Simulation summary

tetragonal Ti₃CN₂ in P4/nmm | PBEsol+DMFT | linear specific heat coefficient γ: 5.598 mJ/(mol K²)
trigonal Mo₃S₂Se₄ in P3̄m1 | PBEsol+DMFT | linear specific heat coefficient γ: 8.280 mJ/(mol K²)
tetragonal YNiSiN in P4/nmm | PBEsol+DMFT | linear specific heat coefficient γ: 4.420 mJ/(mol K²)
hexagonal La-Ir-Rh compound LaIr₃Rh₂ in P6/mmm | PBEsol+DMFT | linear specific heat coefficient γ: 18.090 mJ/(mol K²)
rhombohedral LiNiH₃ (lithium nickel hydride) in R3̄m | PBEsol+DMFT | linear specific heat coefficient γ: 1.815 mJ/(mol K²)
tetragonal Fe-Cu-Sn compound FeCu₂Sn₄ in I4/mmm | PBEsol+DMFT | linear specific heat coefficient γ: 11.970 mJ/(mol K²)
Hf3Ti5Zn2 in Amm2 | PBEsol+DMFT | linear specific heat coefficient γ: 29.32 mJ/(mol K²)
Ti4InO2S in P-6m2, on the lattice of Ti4InN2S | PBEsol+DMFT | linear specific heat coefficient γ: 19.752 mJ/(mol K²)
monoclinic Ca₂FeRu₃Si₂P₂ in C2 | PBEsol+DMFT | linear specific heat coefficient γ: 16.50 mJ/(mol K²)
Hf6CoS2 in P-62m | PBEsol+DMFT | linear specific heat coefficient γ: 12.033 mJ/(mol K²)
tetragonal Ni-Au compound Ni₅Au in P4/mmm | PBEsol+DMFT | linear specific heat coefficient γ: 129.36 mJ/(mol K²)
cubic Mo-Co-Pt compound MoCo₄Pt in F4̄3m | PBEsol+DMFT | linear specific heat coefficient γ: 51.876 mJ/(mol K²)
Ti₂CF₂ MXene, isolated sheet, 2-layer stack | PBEsol+DMFT | linear specific heat coefficient γ: 6.300 mJ/(mol K²)
TiCoAl2 in R-3m, (11-20) surface, 5.5 Å film | PBEsol+DMFT | linear specific heat coefficient γ: 25.392 mJ/(mol K²)
tetragonal Mg-Ti-Pt compound MgTiPt₆ in P4/mmm | PBEsol+DMFT | linear specific heat coefficient γ: 13.008 mJ/(mol K²)
hexagonal MoGe₂ (molybdenum germanide) in P6₂22 | PBEsol+DMFT | linear specific heat coefficient γ: 1.005 mJ/(mol K²)
rhombohedral Ta-Co-Ni compound TaCo₂Ni (0001) in R3̄m, 6.2 Å slab | PBEsol+DMFT | linear specific heat coefficient γ: 22.780 mJ/(mol K²)
hexagonal Ti-Ag compound TiAg₃ in P6₃/mmc, +2% biaxial strain parallel to (0001), zero out-of-plane strain | PBEsol+DMFT | linear specific heat coefficient γ: 21.276 mJ/(mol K²)
Co3Ni5Ge4 in P3m1 | PBEsol+DMFT | linear specific heat coefficient γ: 25.22 mJ/(mol K²)
Hf3TaRh2 in P4/mmm | PBEsol+DMFT | linear specific heat coefficient γ: 8.460 mJ/(mol K²)
cubic W-Ni compound W₇Ni in Im3̄m | PBEsol+DMFT | linear specific heat coefficient γ: 10.680 mJ/(mol K²)
trigonal Ru-Al-Ni compound Ru₃AlNi₂ in P3m1 | PBEsol+DMFT | linear specific heat coefficient γ: 13.566 mJ/(mol K²)
Co3Ag2Cu in C2/m | PBEsol+DMFT | linear specific heat coefficient γ: 134.10 mJ/(mol K²)
orthorhombic HfTi₂PtAu₂Al₃ in Amm2 | PBEsol+DMFT | linear specific heat coefficient γ: 10.017 mJ/(mol K²)
orthorhombic Co-Cu-Ag-Mg compound Co₂Cu₄AgMg in Pmm2 | PBEsol+DMFT | linear specific heat coefficient γ: 64.016 mJ/(mol K²)
MnGa2SbO8 in Cmmm, at 5 GPa | PBEsol+DMFT | linear specific heat coefficient γ: 19.85 mJ/(mol K²)
trigonal Co-Au-Sn compound CoAu₃Sn₄ in P3̄m1 | PBEsol+DMFT | linear specific heat coefficient γ: 9.768 mJ/(mol K²)
tetragonal V₄GaGe (vanadium gallium germanide) in P4/mmm | PBEsol+DMFT | linear specific heat coefficient γ: 14.826 mJ/(mol K²)
cubic Li-Rh-Ni-Ga compound LiRhNiGa in F4̄3m | PBEsol+DMFT | linear specific heat coefficient γ: 4.948 mJ/(mol K²)
tetragonal Ta-Mo compound Ta₅Mo in P4/mmm | PBEsol+DMFT | linear specific heat coefficient γ: 17.040 mJ/(mol K²)
cubic Ru-Zn compound RuZn₆ in Fm3̄m | PBEsol+DMFT | linear specific heat coefficient γ: 6.958 mJ/(mol K²)
trigonal Nb₂CSe₂ in P3̄m1, isolated sheet, 1 layer thick | PBEsol+DMFT | linear specific heat coefficient γ: 2.430 mJ/(mol K²)